First-principles data

According to r2SCAN, CoRh2Pt (space group I-4m2) has an energy above hull of 29 meV/atom, a cohesive energy of 5.36 eV/atom, a states at Fermi level of 0.99 per eV per atom, an unenhanced Sommerfeld coefficient of 9.36 mJ/(mol K²), a density of 14 g/cm³ and a formation energy with spin-orbit coupling of -0.041 eV/atom.

At the r2SCAN+rVV10 level, TiGeTe<sub>3</sub> (space group Pnma) shows an energy above hull of 45 meV/atom, a cohesive energy of 3.78 eV/atom, a states at Fermi level of 0.08 per eV per atom, an unenhanced Sommerfeld coefficient of 0.95 mJ/(mol K²), a density of 5.73 g/cm³ and a formation energy with spin-orbit coupling of -0.477 eV/atom.

At the r2SCAN+rVV10 level, CoTa2S5 (space group Cmcm) shows an energy above hull of 38 meV/atom, a cohesive energy of 5.66 eV/atom, a states at Fermi level of 0.13 per eV per atom, an unenhanced Sommerfeld coefficient of 2.48 mJ/(mol K²), a density of 6.15 g/cm³ and a formation energy with spin-orbit coupling of -1.027 eV/atom.

At the r2SCAN level, Ga<sub>4</sub>Pd<sub>3</sub>RhY<sub>2</sub> (space group P-4m2) shows an energy above hull of 19 meV/atom, a cohesive energy of 4.59 eV/atom, a states at Fermi level of 0.57 per eV per atom, an unenhanced Sommerfeld coefficient of 13.3 mJ/(mol K²) and a density of 8.06 g/cm³.

At the r2SCAN level, PtCu6Zn (space group P4/mmm) shows an energy above hull of 45 meV/atom, a cohesive energy of 3.94 eV/atom, a states at Fermi level of 0.28 per eV per atom, an unenhanced Sommerfeld coefficient of 5.36 mJ/(mol K²), a density of 10.91 g/cm³ and a formation energy with spin-orbit coupling of -0.116 eV/atom.

According to r2SCAN, kingstonite (Rh<sub>3</sub>S<sub>4</sub>) has an energy above hull of 0.0 meV/atom, a cohesive energy of 4.64 eV/atom, a states at Fermi level of 0.21 per eV per atom, an unenhanced Sommerfeld coefficient of 3.43 mJ/(mol K²) and a density of 6.48 g/cm³.

According to r2SCAN, SnGa<sub>2</sub>Pd<sub>5</sub> (space group I4/mcm) has an energy above hull of 44 meV/atom, a cohesive energy of 4.25 eV/atom, a states at Fermi level of 0.34 per eV per atom, an unenhanced Sommerfeld coefficient of 6.40 mJ/(mol K²), a density of 10.52 g/cm³ and a formation energy with spin-orbit coupling of -0.561 eV/atom.

According to r2SCAN, La5FeAu2 (space group Pbam) has an energy above hull of 81 meV/atom, a cohesive energy of 4.29 eV/atom, a states at Fermi level of 0.87 per eV per atom, an unenhanced Sommerfeld coefficient of 16.32 mJ/(mol K²), a density of 8.31 g/cm³ and a formation energy with spin-orbit coupling of -0.409 eV/atom.